First-principles data

formula	space group	method	calculated gap between filled and empty levels [eV]
Sc2VAlO6	R3	PBEsol+U	1.023